We ran r²SCAN+rVV10 on Ba2PdSn [R3m] and found that its volume-normalised absorption cross-section of a small spherical particle in water over 400–700 nm is 36 μm²/μm³ and its volume-normalised absorption cross-section of a small spherical particle in water over 700–1350 nm is 8.5 μm²/μm³. We ran r²SCAN+rVV10 with HSE06 band edges on a Sm-on-Cu substitution in Cu₂MoSe₄ [P-42m] (in the growth that favours it most) (remark: further charges may be stable) and found that its formation energy at the VBM for charge state +2 is 2.08 eV, its formation energy at the VBM for charge state +1 is 2.51 eV and its formation energy at the VBM for charge state 0 is 3.65 eV. We ran r²SCAN+U on CaFe₃(CO₃)₄ [R3] and found that its energy above the convex hull is 18 meV/atom and its density is 3.50 g/cm^3. When lukkulaisvaaraite (Ag₂Pd₁₄Te₉) is calculated with DFT (r2SCAN), the mean net atomic charge of Ag from Bader analysis is 0.22 e, the mean net atomic charge of Pd from Bader analysis is -0.13 e and the mean net atomic charge of Te from Bader analysis is 0.16 e. We ran hybrid DFT (HSE06) on Cr3Sn [P63/mmc] and found that its calculated band gap is 0.00 eV. We ran DFT (r2SCAN) on MgHfZr2N [P4/mmm] and found that its Fermi-level density of states g(E_F) in the presence of SOC is 0.55 per eV per atom and its E_coh with spin-orbit coupling is 5.51 eV atom⁻¹. We ran PBEsol+DMFT at 600 K, paramagnetic on Sr3NiNb2O9 [P-3m1] and found that its largest DMFT instantaneous local moment m_inst along the spin quantisation axis is 1.89 μ_B, its largest screened local moment along one axis from paramagnetic DMFT is 1.84 μ_B and its gap in the paramagnetic DMFT spectral function is 2.7 eV. When BaBi₂ [Cmcm] is calculated with DFT (r2SCAN), the volume per atom is 37.8 Å3/atom. We ran r²SCAN+rVV10 on CaSb2Te4 [R-3m] and found that its net magnetization is 0.00 μB/atom. When Eu on Pb's site in Pb2B2O5 [P1] (site 1a at 0.66 0.47 0.66, in the growth that favours it most) is calculated with r²SCAN with HSE06 band edges, the ΔH_f (E_F = E_VBM + E_g/2) is 0.99 eV. When La₃AlO [Cmcm] is calculated with r²SCAN+rVV10, the ⟨V_Bader⟩(La) is 26.6 Å^3, the ⟨V_Bader⟩(Al) is 34.8 Å^3 and the ⟨V_Bader⟩(O) is 13.2 Å^3. We ran r²SCAN + spin-orbit coupling on holes in 15R-SiC [R3m] and found that its Seebeck coefficient (1e+18 cm⁻³ doping, 600 K) is 690 μV/K, its Seebeck coefficient (1e+19 cm⁻³ doping, 600 K) is 492 μV/K and its Seebeck coefficient (1e+21 cm⁻³ doping, 600 K) is 116 μV/K.